CuHg(SeO₃)₂ in P2₁/c, No. 14 was studied in r2SCAN0 (remark: in its own antiferromagnetic order), where its net magnetic moment equals 0.00 μB/formula unit. Within r²SCAN, CrMnRhGa in F4̄3m, No. 216 is found to have a net magnetic moment of 1.05 μB/formula unit. Cr₂FeCo₉N₃ in P3̄m1, No. 164 was studied in r²SCAN (remark: another spin order may be lower), where its net magnetic moment equals 23.58 μB/formula unit. Within r²SCAN, Mg₂IrB₂ in Immm, No. 71 (remark: the magnetic order is undecided) is found to have a net magnetic moment of 0.33 μB/formula unit.